With SevenNet-l3i5 (machine-learned potential), we obtain for monoclinic ordered Ta₀.₂₅Nb₀.₇₅N [P2₁/m, monoclinic] a unit cell volume of 177.9 Å³ and a number of atoms in the cell of 16.